DFT results

Within r2SCAN+rVV10, rhenium pentafluoride (C2/c) is found to have a nearest neighbours (Re–F) of 1.85 Å.
InBa2Si (Amm2) was studied in DFT-r2SCAN, where its net moment equals 0.1 μB per atom.
Within r2SCAN+U, FeLuO3 (P63cm) is found to have a mean electron mass of 6.80 electron masses.
Ir4MgB3 (Pmmm) was studied in DFT-r2SCAN, where its wavelength (dip in reflectance) equals 550 nm and its reflectance (dip in reflectance) equals 39 %.
BaScAs (P4/nmm) was studied in r2SCAN+rVV10, where its interband ε2 (0.5 eV) equals 11, its interband ε2 (0.75 eV) equals 14, its interband ε2 (1 eV) equals 12, its interband ε2 (1.25 eV) equals 6.1, its interband ε2 (1.5 eV) equals 5.7 and its interband ε2 (2 eV) equals 4.7.
Within r2SCAN+rVV10 with HSE06 band edges, a V_Bi center in BiSb3Te6 (R-3m) (defect formation energy minimized over growth conditions) is found to have a formation energy with Fermi level in mid gap of 0.10 eV.
Within r2SCAN0, chalcopyrite AgAlSe2 (I-42d) (-0.8% uniaxial strain along [110]) is found to have an onset of strong absorption (10 per μm) of 4.525 eV, a reflectance at 589 nm of 16.41 %, a refractive index at 589 nm of 2.362, an extinction coefficient at 589 nm of 0.000, a refractive index at 193 nm of 2.682 and an extinction coefficient at 193 nm of 1.341. Experimentally, unstrained AgAlSe2 (chalcopyrite, I-42d) has a refractive index of 2.47.
Within DFT-r2SCAN, a (01-12)-oriented surface of Rh3Y2Ge (R-3m) (half a layer of RhGe termination above Y) is found to have an outer atoms move out from slab middle (Ge) of -0.15 Å and an outer atoms move out from slab middle (Rh) of -0.20 Å.
PdTi6As2 (P-62m) was studied in DFT-r2SCAN, where its wavelength (dip in reflectance) equals 440 nm and its reflectance (dip in reflectance) equals 49 %.
Within DFT-r2SCAN, InAcIO6 (P312) is found to have a magnetisation of 0.081 T.
Ta3TeBr7 (Cm) was studied in r2SCAN+rVV10, where its exfoliation energy equals 14.2 meV/Å², its exfoliation energy equals 57 meV/atom, its layer step in vacuum level equals 0.57 eV, its layer thickness between outermost nuclei equals 3.85 Å and its layer strain when freed equals 0.0 %.
VW6Cr (Cmmm) was studied in DFT-r2SCAN, where its unscreened plasma energy of free electrons equals 6.39 eV, its least unscreened plasma energy over polarisations equals 6.19 eV, its sunlight absorbed by an opaque piece equals 37 %, its daylight through a 10 nm film equals 17 %, its width of hyperbolic range equals 0.00 eV and its mean interband ε2 from 800 to 2500 nm equals 37.